Computed values

Compound; Space group; Theory; Germanium electric field gradient (Vzz) [×10²¹ V/m²]; EFG asymmetry parameter η at the Ge site; Size of the Ge NMR quadrupolar coupling CQ [MHz]; Highest zero-field quadrupole resonance frequency of the Ge nuclei [MHz]
Hf3GeO8; I-42m; r²SCAN; 5.27; 0.00; 25.0; 4.16